{"compound": "KGeSb", "space_group": "P63mc", "method": "HSE", "calculated minimum direct energy gap [eV]": 0.83}